First-principles data

With r2SCAN+rVV10, we obtain for wurtzite-derived Mg2SbN3 [Cmc2_1, orthorhombic] a cell volume of 321.8 Å³ and a number of atoms in the cell of 24.
With r2SCAN meta-GGA, we obtain for Si [Ia-3, cubic] a cell volume of 293.3 Å³ and a number of atoms in the cell of 16.
Calculations on ScCoPO [P4/nmm] with r2SCAN meta-GGA yield a cell volume (8 atoms) of 102.6 Å³.
Calculations on Al [Fm-3m] with r2SCAN+D3(BJ) yield a cell volume of 62.32 Å³, a number of atoms in the cell of 4 and a volume per atom of 15.58 Å³.
With r2SCAN meta-GGA, we obtain for Sc3CS2 [P-3m1, trigonal] a cell volume (Z = 1) of 96.24 Å³.
Calculations on kagome FeGe with MACE-MPA-0 (machine-learned potential) yield a cell volume (6 atoms) of 85.16 Å³ and a volume per atom of 14.19 Å³.
Calculations on RbO2Cl [Cmcm, orthorhombic] with r2SCAN meta-GGA yield a cell volume (16 atoms) of 319.1 Å³.
With r2SCAN meta-GGA, we obtain for Na4ZnNp3N8 [R-3m, rhombohedral] a cell volume (hexagonal axes, Z = 3) of 661.4 Å³ and a volume per atom of 13.78 Å³.
Calculations on phi-AgIn2 [I4/mcm] with r2SCAN meta-GGA yield a cell volume of 269.0 Å³ and a number of atoms in the cell of 12.
With DFT (PBE), we obtain for antiperovskite Ca3PbO [Pm-3m, cubic] a cell volume (5 atoms) of 116.0 Å³ and a volume per atom of 23.21 Å³.
Calculations on AgCuInGaTe4 [I-4, tetragonal] with r2SCAN meta-GGA yield a cell volume of 488.0 Å³, a number of atoms in the cell of 16 and a volume per atom of 30.50 Å³.
Calculations on Pb3Hg3Zn2Se8 [Cmm2, orthorhombic] with DFT-LDA yield a cell volume (Z = 2) of 960.1 Å³.
Calculations on Y2S3 [P-3m1, trigonal] with HSE06+D3(BJ) yield a cell volume (Z = 1) of 119.5 Å³ and a volume per atom of 23.89 Å³.
With r2SCAN+rVV10, we obtain for Ba3V2O5I2 [I4/mmm] a cell volume of 481.7 Å³, a number of atoms in the cell of 24 and a volume per atom of 20.07 Å³.
With HSE06 hybrid DFT, we obtain for Ir2PdIn2Ga [I4mm, tetragonal] a cell volume of 384.1 Å³, a number of formula units Z of 4 and a volume per atom of 16.00 Å³.
Calculations on LiCuGa2S4 [I-4] with HSE06+D3 yield a cell volume of 296.6 Å³ and a number of formula units Z of 2.
With r2SCAN meta-GGA, we obtain for Hf2GaC [P63/mmc] a cell volume (8 atoms) of 129.7 Å³.
Calculations on TlSn2Br5 [P2_1/c, monoclinic] with r2SCAN+rVV10 yield a cell volume (Z = 4) of 999.0 Å³.
With r2SCAN+rVV10, we obtain for PtHBr [Ama2] a cell volume of 213.6 Å³ and a number of atoms in the cell of 12.
With DFT (PBE), we obtain for BaTi2Sb2 [I4/mmm, tetragonal] a cell volume of 275.8 Å³ and a number of formula units Z of 2.
With r2SCAN meta-GGA, we obtain for CuGaSe2 [P4/mmm, tetragonal] a cell volume of 73.07 Å³ and a number of atoms in the cell of 4.
Calculations on Hf3Zr3PtCu [R3, rhombohedral] with DFT (PBEsol) yield a cell volume (hexagonal axes, Z = 3) of 460.7 Å³.
Calculations on PbCd3S4 [Cc, monoclinic] with DFT (PBEsol) yield a cell volume of 819.2 Å³, a number of atoms in the cell of 32 and a volume per atom of 25.60 Å³.
Calculations on K2SiS3 [C2/m] with HSE06 hybrid DFT yield a cell volume (Z = 4) of 672.0 Å³.
Calculations on InThMo2N5 [P2_1/m, monoclinic] with r2SCAN meta-GGA yield a cell volume (Z = 4) of 554.8 Å³.
With DFT (PBEsol), we obtain for AgAlSe2 [P-4m2, tetragonal] a cell volume (Z = 1) of 96.21 Å³.
With DFT (PBEsol), we obtain for Cs4MoS4 [P-43m] a cell volume of 323.4 Å³, a number of atoms in the cell of 9 and a volume per atom of 35.93 Å³.
With DFT-LDA, we obtain for MoAu [Pm-3m, cubic] a cell volume of 32.03 Å³ and a number of formula units Z of 1.
With r2SCAN meta-GGA, we obtain for Rh3Pt7H2 [R-3m, rhombohedral] a cell volume (hexagonal axes, Z = 3) of 460.4 Å³ and a volume per atom of 12.79 Å³.
With DFT (PBEsol), we obtain for Tl2HSBr [P2_1/m, monoclinic] a cell volume (10 atoms) of 253.0 Å³.
Calculations on Sc2Se3 [C2/m, monoclinic] with HSE06 hybrid DFT yield a cell volume (Z = 4) of 486.0 Å³ and a volume per atom of 24.30 Å³.
With r2SCAN meta-GGA, we obtain for AgIr2O5 [Pmma] a cell volume (Z = 2) of 188.0 Å³ and a volume per atom of 11.75 Å³.